{"compound": "Mo2SeS3", "space_group": "P3m1", "method": "HSE06 + spin-orbit coupling", "intrinsic a-axis conductivity per unit relaxation time (σa/τ) at T = 600 K [×10¹⁸ per Ω m s]": 0.00011, "intrinsic a-axis conductivity per unit relaxation time (σa/τ) at T = 900 K [×10¹⁸ per Ω m s]": 0.0081}
{"compound": "KNaNbOF5", "space_group": "No. 33", "method": "r²SCAN", "constant-volume specific heat capacity at 298 K [kJ/(kg K)]": 0.713}
{"compound": "NbWAl", "space_group": "No. 107", "system": "on the lattice of VWAl", "method": "r²SCAN", "mean NN distance [Å]": 2.661, "average distance from the Nb site to its 14 nearest neighbors [Å]": 2.861}
{"compound": "BaHfF6", "space_group": "No. 67", "system": "sulfur-on-fluorine substitution, site 8m at 0 0.07 0.16, in the growth that favours it most", "method": "r2SCAN with HSE06 band edges", "remark": "further charges may be stable", "ΔHf (EF = E_VBM + Eg/2) [eV]": 2.48}
{"compound": "LiCeAgSe3", "space_group": "No. 11", "method": "r2SCAN shifted to the HSE06 gap", "refractive index at 589 nm at 54° to the c axis": 2.43, "refractive index at 589 nm for light polarized at 35° to a": 2.83, "refractive index along the b axis at 589 nm": 3.28}
{"compound": "YZrFe6B4", "space_group": "Pmmm", "method": "r²SCAN", "crystallographic density Dx [g/cm^3]": 6.98, "decomposition energy (negative if stable) [meV per atom]": 170, "cohesive energy of the solid [eV per atom]": 5.47, "D(EF) [per eV per atom]": 0.49}
{"compound": "TlMo2O2Cl7", "space_group": "No. 2", "method": "r2SCAN+U+rVV10", "rate of change of the band gap with pressure [meV/GPa]": -91.8, "theoretical slope of Eg versus the natural logarithm of volume [eV]": 1.63, "theoretical direct-gap volume deformation potential aV [eV]": 1.63, "slope of ln(magnetic moment) vs. ln(volume)": 0.06, "K [GPa]": 17.8}
{"compound": "Cs5SiAs3", "space_group": "No. 62", "method": "r2SCAN+rVV10", "electron effective mass [m0]": 1.60}